Computed values

Within r²SCAN+rVV10, orthorhombic AuZnCsS<sub>2</sub> in Cmme, No. 67 is found to have a crystallographic density D<sub>x</sub> of 5.96 g cm⁻³, an energy above the convex hull of competing phases of -17 meV per atom and an atomisation energy per atom of 3.43 eV atom⁻¹.
monoclinic Ta<sub>2</sub>Pb<sub>3</sub>O<sub>8</sub> in C2, No. 5 was studied in DFT-PBEsol, where its reciprocal of the direction-averaged inverse hole effective mass equals 1.257 m_0.
Within DFT-PBEsol, zinc-blende Si<sub>0.5</sub>Ge<sub>0.5</sub> is found to have a Hill shear modulus of 57.37 GPa, a Hill Young's modulus E<sub>H</sub> of 139.4 GPa, a highest Gamma-point phonon wavenumber of the calculated cell of 407.2 1/cm, a mixing enthalpy (reference states: Ge and Si, both in space group Fd-3m) of 16.93 meV per atom, a VRH Poisson's ratio of 0.215 and a polycrystalline longitudinal sound velocity of 6.334 km s⁻¹.
The (110) surface of MnPtSb in F-43m (4.4 Å film) was studied in r²SCAN+rVV10, where its electronic density of states near the Fermi level (within about 0.2 eV) equals 0.697 states/eV per atom, its spin polarization near the Fermi level equals 34.39 % and its largest local spin magnetic moment μ<sub>spin</sub> equals 4.229 μ_B.
cubic ordered AlAs<sub>0.75</sub>P<sub>0.25</sub> in P-43m, No. 215 was studied in DFT-PBEsol, where its incompressibility equals 76 GPa.
Within DFT-r2SCAN, rhombohedral GdLiO<sub>2</sub> in R-3m, No. 166 is found to have a crystallographic density D<sub>x</sub> of 6.41 g cm⁻³, an energy above the convex hull of competing phases of 127 meV per atom and an atomisation energy per atom of 5.77 eV atom⁻¹.
cubic PbRhMgSc in F-43m, No. 216 was studied in DFT-r2SCAN, where its crystallographic density D<sub>x</sub> equals 8.50 g cm⁻³, its energy above the convex hull of competing phases equals 196 meV per atom and its atomisation energy per atom equals 3.91 eV atom⁻¹.
Within DFT-PBE, berlinite (AlPO<sub>4</sub>) in P3<sub>2</sub>21, No. 154 is found to have an electron band mass of 0.51 m_0.
trigonal NbTaCN in P3m1, No. 156 (uniaxial [0001] strain of +1.5%) was studied in LDA (VWN), where its calculated energy band gap equals 0.00 eV.
A neutral Li antisite on the Sb site (Li<sub>Sb</sub>) in rhombohedral LiSbTe<sub>2</sub> in R-3m, No. 166 (biaxial ε<sub>∥</sub> = -1%, (0001) plane in the ordered lattice's basis, cell size 28 atoms, μ<sub>i</sub> at pure-element values) was studied in PBE+D3(BJ), where its E<sub>f</sub> equals -0.73 eV.
monoclinic ScI<sub>3</sub>Cl<sub>2</sub> in C2/m, No. 12 was studied in r²SCAN+rVV10, where its static relative permittivity equals 12.8.
trigonal CoMnTl<sub>2</sub>Br<sub>6</sub> in P-3m1, No. 164 was studied in DFT-PBE, where its V/N equals 30.5 Å3/atom.